Simulation summary

Cr3Fe (space group Cmmm); r2SCAN meta-GGA; unscreened Drude plasma energy 2.07 eV; lowest unscreened intraband plasma energy over electric-field directions 1.74 eV; lowest plasmon excitation energy 15.77 eV; solar absorptance αs (opaque) 46 %; visible light transmittance of a 10 nm film 18 %; hyperbolic spectral bandwidth Δ(ħω) 0.00 eV